First-principles data

We ran r2SCAN on CaCu5In2 in Immm and found that its average net Bader charge per Ca atom is 1.39 e, its average net Bader charge per Cu atom is -0.32 e and its average net Bader charge per In atom is 0.11 e.
When AlB2-type ThNi2 is calculated with r2SCAN+DMFT at 600 K with a fixed double counting, paramagnetic, the energy gap from paramagnetic DMFT is 0.0 eV, the DMFT mass enhancement is 1.15, the electronic specific heat coefficient γ per formula unit from dynamical mean-field theory is 7.1 mJ/(mol K²), the instantaneous local moment from dynamical mean-field theory is 0.984 μB and the DMFT persistent local moment is 0.05 μB.
We ran vdW-DF3-opt2 on Pb2GeHgTe4 in Cmmm and found that its density of electronic states g(E) within roughly 0.2 eV on either side of the Fermi level is 0.369 states/eV per atom.
When Ru5Pt7 in Cm is calculated with r2SCAN, the mean Bader atomic volume of ruthenium is 13.0 Å^3 and the mean Bader atomic volume of platinum is 15.6 Å^3.
When Amm2 KNbO3(100) on P4mm BaTiO3(100) is calculated with r2SCAN+rVV10, the W_sep is 1.14 J/m^2, the shortest distance across the interface is 2.00 Å and the interfacial dipole shift is -2.68 eV.
We ran LDA on cubic antiperovskite Sr3GeO in Pm-3m (on the lattice of Sr3SnO) (remark: doubtful) and found that its lowest zone-center optical phonon frequency (negative if imaginary) is 56.42 1/cm.
We ran r2SCAN on TiVB4 in Immm and found that its ω_p is 5.39 eV, its r.m.s. Fermi speed is 5.55 ×10⁵ m/s, its ρλ is 9.76 ×10⁻¹⁶ Ω m², its ħω_p,min is 4.82 eV, its largest intraband plasma frequency is 5.72 eV and its product of resistivity and electron mean free path along the most favourable axis is 8.75 ×10⁻¹⁶ Ω m².
We ran r2SCAN on Ba2Ca3InAl5 in P-6m2 and found that its main component V_zz of the EFG tensor at In is 9.57 ×10²¹ V/m², its indium electric field gradient (EFG) asymmetry parameter is 0.00, its magnitude of the In quadrupole coupling constant is 179 MHz and its In NQR frequency ν_NQR (highest line) is 29.8 MHz.
We ran r2SCAN+rVV10 with HSE06 band edges on C2/m Lu2Si2O7(010) covered by R-3m GeSb2Te4(0001) and found that its band offset VBM(GeSb2Te4) − VBM(Lu2Si2O7) is 2.26 eV.
We ran r2SCAN on Y3Cu2Au4 in C2/m and found that its imaginary part of the dielectric constant due to interband transitions at 0.5 eV is 69, its imaginary part of the dielectric constant due to interband transitions at 0.75 eV is 52, its imaginary part of the dielectric constant due to interband transitions at 1 eV is 37, its imaginary part of the dielectric constant due to interband transitions at 1.25 eV is 24, its imaginary part of the dielectric constant due to interband transitions at 1.5 eV is 16 and its imaginary part of the dielectric constant due to interband transitions at 2 eV is 9.2.
When In2CrVO6 in R3 is calculated with r2SCAN+U, the B_0 is 195 GPa.
When CsPaOsO6 in Imma is calculated with r2SCAN, the mean Bader atomic volume of cesium is 38.6 Å^3, the mean Bader atomic volume of protactinium is 15.9 Å^3, the mean Bader atomic volume of osmium is 9.9 Å^3 and the mean Bader atomic volume of oxygen is 15.3 Å^3.